DFT results

## rock-salt KF (100)/cubic LaN (100) heterointerface, lattice match 2
r2SCAN+rVV10 with HSE06 band edges results
valence offset (film less substrate): -5.13 eV
conduction offset (film less substrate): 2.63 eV

## rhombohedral Bi2Se3 (0001)/tetragonal BaTiO3 (110) heterointerface
r2SCAN+rVV10 with HSE06 band edges results
valence offset (film less substrate): 1.07 eV